| Crystal | Space group | Functional | Remark | Magnetic moment [μB/formula unit] |
|---|---|---|---|---|
| Heusler Co2MnSi | Fm-3m | hybrid DFT (HSE06) | - | 5.04 |
| Pd7Ge | Fm-3m | DFT (r2SCAN) | - | 0.00 |
| ZrFe4Si2 | P42/mnm | PBEsol+SOC | other calculations of this phase find no net moment | 5.50 |
| monoclinic wolframite-type WCuO4 | - | DFT (LDA) | not the ground state | 0.81 |
| VO5As | P4/n | r2SCAN+U | - | 0.00 |
| NiAs2O6 | P-31m | AM05 | other calculations of this phase find no net moment | 2.00 |
| IrF4 | Fdd2 | DFT (r2SCAN) | - | 1.0 |
| ThSc2EuO6 | Pmn21 | DFT (r2SCAN) | the magnetic order is undecided | 7.0 |
| La3ScO6 | R-3 | hybrid DFT (HSE06) | - | 0.00 |
| rock salt LaSe | - | DFT (r2SCAN) | - | 0.00 |
| Ti2BaKO6 | Fm-3m | DFT (r2SCAN) | doubtful; another spin order may be lower | 1.0 |
| FeSbOF6 | Cc | r2SCAN+U | - | 0.00 |
| HoSe | I4/mmm | DFT (LDA) | - | 0.00 |
| MnS2 | Pnma | DFT (PBEsol) | - | 0.00 |
| Ni6Pt2Fe6PdCo | Cm | HISS | another spin order may be lower | 26.76 |
| BaAg2GeSe4 | I222 | r2SCAN+rVV10 | - | 0.00 |
| MnCu2SiSe2Te2 | Fmm2 | revTPSS | another spin order may be lower | 5.00 |
| SmLi3Cl6 | R3 | r2SCAN+rVV10 | 4f moments left out | 0.00 |
| CuSb2 | Pnnm | DFT (r2SCAN) | - | 0.00 |
| CsNaO | P21/c | DFT (r2SCAN) | - | 0.00 |
| BaCa2(O2)3 | P63/mcm | DFT (r2SCAN) | - | 0.00 |
| CdCl2 | R-3m | r2SCAN0 | - | 0.00 |
| BeSO4 | I-4 | DFT (r2SCAN) | - | 0.00 |
| Cs2InCrI6 | Fm-3m | hybrid DFT (HSE06) | not the ground state | 3.0 |